Simulation summary

We ran MACE-MPA-0 (machine-learned potential) on CeNiSn (P63/mmc) and found that its unit cell volume (6 atoms) is 130.5 Å³. When Sc4Rh3Sn (#166) is calculated with DFT (r2SCAN), the unit cell volume (hexagonal axes, Z = 3) is 433.7 Å³. When Zr2HfTiO8 (#1) is calculated with CHGNet 0.3.0 (machine-learned potential), the unit cell volume is 140.9 Å³ and the number of formula units Z is 1. We ran r2SCAN+rVV10 on Ag2CuSbO4 (#1) and found that its unit cell volume is 927.4 Å³ and its number of formula units Z is 9. We ran SevenNet-l3i5 (machine-learned potential) on NbTaC (#156) and found that its unit cell volume (Z = 1) is 42.58 Å³. We ran DFT (r2SCAN) on CaZnPt2O6 (Cmmm) and found that its unit cell volume is 235.4 Å³ and its number of atoms in the cell is 20. When Al5C3N (#186) is calculated with DFT (r2SCAN), the unit cell volume is 203.2 Å³ and the number of atoms in the cell is 18. When CaLaCuTe3 (P21/m) is calculated with hybrid DFT (HSE06), the unit cell volume is 383.9 Å³ and the number of atoms in the cell is 12.